Simulation summary

- WPd12In3 (P4/mmm): r2SCAN theoretical fundamental gap including spin–orbit effects 0.00 eV
- KAgPuBr5 (C2/c): r2SCAN+rVV10 shifted to the HSE06 gap refractive index (589 nm, 29° from c) 1.80, principal refractive index at 589 nm (49° from a) 1.81, real part of the refractive index for E ∥ b at 589 nm 1.82